DFT results

When monoclinic Ta3Nb4Mo4 [C2/m, #12] is calculated with r2SCAN, the energy above hull is 60 meV/atom, the cohesive energy is 6.63 eV/atom, the states at Fermi level is 0.86 per eV per atom, the unenhanced Sommerfeld coefficient is 22.3 mJ/(mol K²), the density is 11.51 g/cm³ and the formation energy with spin-orbit coupling is -0.080 eV/atom.